Within r2SCAN, Ru$_2$ScY$_2$ (space group #71) is found to have a nearest-neighbour bond length d(Sc–Ru) of 2.64 Å and a nearest-neighbour bond length d(Y–Ru) of 3.01 Å. Ga$_2$Zn$_2$Ba (space group #139) was studied in r2SCAN, where its number of electrons in occupied 5p states per Ba atom equals 6.0, its barium 5p band centre (filled states only, Fermi level at zero) equals -13.30 eV, its number of electrons in occupied 3d states per Zn atom equals 10, its zinc 3d band centre (filled states only, Fermi level at zero) equals -7.30 eV, its number of electrons in occupied 4s states per Ga atom equals 1.5 and its gallium 4s band centre (filled states only, Fermi level at zero) equals -5.75 eV. Pd$_2$PtSc (space group #123) (10 GPa) was studied in PBEsol, where its electronic density of states near the Fermi level (within about 0.2 eV) equals 0.729 states/eV per atom and its Fermi velocity averaged over the Fermi surface equals 3.684 10⁵ m/s. HfUAcO6 (space group No. 163) was studied in r2SCAN+U shifted to the HSE06 gap, where its refractive index extrapolated to infinite wavelength equals 1.96, its electronic dielectric constant equals 3.83, its refractive index at a wavelength of 589 nm equals 1.99, its double refraction at long wavelengths equals 0.119, its birefringence at a wavelength of 589 nm equals 0.129 and its Abbe number (ν$_d$) equals 39. Within r2SCAN+rVV10, CuAu-I ordered InGaAs2 (space group P-4m2) is found to have a r2SCAN-BTE phonon thermal conductivity at room temperature, maximised over all directions of 21.80 W/mK. Ga$_4$ZrSc$_2$ (space group #71) was studied in r2SCAN, where its electric field gradient V$_{zz}$ at Sc equals -0.47 ×10²¹ V/m², its EFG asymmetry (Sc) equals 0.30, its Sc quadrupolar coupling constant C$_Q$ (absolute value) equals 2.51 MHz, its frequency of the uppermost Sc NQR line equals 0.533 MHz, its electric field gradient V$_{zz}$ at Zr equals 0.86 ×10²¹ V/m² and its EFG asymmetry (Zr) equals 0.59. Within r2SCAN+U, Pb2MgPuO6 (space group P21/c) is found to have a formation energy from the elements of -2.16 eV per atom. Within r2SCAN, Ba3Y2MoO9 (space group C2/c) is found to have a conduction-band Fröhlich electron–phonon coupling constant of 3.99, an electron polaron binding energy E$_p$ of 257 meV and an average longitudinal optical (LO) phonon energy of 61 meV.